Compound & Symmetry & Functional & Result \\
\hline
La₂Mo₂C₃ & #12 & PET-MAD-S 1.6 (machine-learned potential) & volume of the unit cell 231.9 Å³; number of atoms in the cell 14 \\
HgTe & P42/mnm & r2SCAN & cell volume (Z = 4) 300.8 Å³ \\
W4Pt3 & I4mm & PBE & cell volume V (14 atoms) 221.9 Å³; volume per atom 15.85 Å³ \\
ordered Hf₀.₂₅Ti₀.₇₅Ge₀.₅Si₁.₅ & #3 & PET-OMAD-S (machine-learned potential) & unit cell volume 177.0 Å³; number of atoms in the cell 12 \\